Computed values

AlPu3S6 (Cmc21) by r2SCAN => conduction-band effective mass 20.00 m_e
lithium strontium osmium oxide Li<sub>2</sub>SrOsO<sub>6</sub> (Fm-3m) by HSE06 (remark: doubtful) => conduction-band effective mass 0.79 m_e
calcium indium oxide CaIn<sub>2</sub>O<sub>4</sub> (Fd-3m) by LDA => conduction-band effective mass 0.30 m_e
C<sub>18</sub>H<sub>32</sub>N<sub>4</sub>O<sub>4</sub> (P-1) by r²SCAN+rVV10 => conduction-band effective mass 13.00 m_e
KMgPO4 (P21/c) by r2SCAN => conduction-band effective mass 0.52 m_e
NaSb<sub>5</sub>O<sub>8</sub> (P-1) by r2SCAN => conduction-band effective mass 1.80 m_e
EuMnOS (P6<sub>3</sub>mc) by r2SCAN => conduction-band effective mass 1.60 m_e
CePmO<sub>2</sub>Te (I4mm) by r2SCAN => conduction-band effective mass 2.10 m_e